Q: What does r2SCAN+rVV10 give for AuF2 (gold difluoride) (Pbca) (remark: doubtful)?
A: The conventional cell volume is 179.1 Å³, the number of formula units Z is 4 and the volume per atom is 14.92 Å³.

Task: estimate the HSEsol result for Ba2SrTlO (P4/mmm).
Answer: unit-cell volume (Z = 1) 152.3 Å³

Q: What does r2SCAN+U give for UPu6O12 (R-3)?
A: The unit cell volume (hexagonal axes) is 876.1 Å³ and the number of formula units Z is 3.

Q: What does MACE-MPA-0 (machine-learned potential) give for epsilon-tricopper antimonide?
A: The volume of the unit cell (8 atoms) is 120.0 Å³ and the volume per atom is 15.00 Å³.